Calculated properties

According to mBEEF, Cs2SnSb2 (space group Ibam) has a unit-cell volume (Z = 4) of 981.2 Å³ and a volume per atom of 49.06 Å³.